[rigid-ion Morse (force field)] Ba6ZrO8 [Fm-3m], +6.75% shear strain between [110] and [001]: energy relative to the unstrained cell = 7.589 meV/atom, shear stress = 1.710 GPa
[SevenNet-0 (machine-learned potential)] YbNi2Ge2 [I4/mmm, no. 139], -1.5% uniaxial strain along [001]: energy relative to the unstrained cell = 0.664 meV/atom, uniaxial stress, positive in tension = -0.885 GPa
[MACE-MPA-0 (machine-learned potential)] BaSrZn2Sn2 [P-3m1, no. 164], -1.6% biaxial strain in the (0001) plane: energy relative to the unstrained cell = 3.713 meV/atom, mean in-plane stress, positive in tension = -1.321 GPa
[DFT-PBEsol] Ga4B2As3Sb3 [P3m1, no. 156], +1% biaxial strain in the (0001) plane: energy relative to the unstrained cell = 1.850 meV/atom, mean in-plane stress, positive in tension = 1.320 GPa
[PET-MAD-S 1.6 (machine-learned potential)] B2 IrAl, +3% uniaxial strain along [110]: energy relative to the unstrained cell = 11.26 meV/atom, uniaxial stress, positive in tension = 8.793 GPa
[TM] rock-salt NaBr [Fm-3m, no. 225], +2.25% shear strain between [110] and [001]: energy relative to the unstrained cell = 0.542 meV/atom, shear stress = 0.297 GPa
[PET-OMat-S (machine-learned potential)] WFeB2 [Pnma, no. 62], -1% uniaxial strain along [001]: energy relative to the unstrained cell = 1.155 meV/atom, uniaxial stress, positive in tension = -4.096 GPa
[DFT-PBEsol] 2H-SiC [P63mc], +6.75% shear strain between [11-20] and [1-100]: energy relative to the unstrained cell = 28.83 meV/atom, shear stress = 13.21 GPa
[MACE-MPA-0 (machine-learned potential)] Zn2STe [P3m1, no. 156], +2% uniaxial strain along [11-20]: energy relative to the unstrained cell = 1.561 meV/atom, uniaxial stress, positive in tension = 1.000 GPa
[DFT-r2SCAN] ramsdellite TiO2 [Pnma, no. 62], +1% biaxial strain in the (100) plane: energy relative to the unstrained cell = 1.740 meV/atom, mean in-plane stress, positive in tension = 2.418 GPa
[PET-OMat-S (machine-learned potential)] BaGa [R-3m], +3% uniaxial strain along [11-20], other dimensions held: energy relative to the unstrained cell = 4.230 meV/atom, uniaxial stress, positive in tension = 1.055 GPa
[DFT-r2SCAN] InGa3P3Sb [R3m, no. 160], -0.5% biaxial strain in the (0001) plane: energy relative to the unstrained cell = 0.586 meV/atom, mean in-plane stress, positive in tension = -0.798 GPa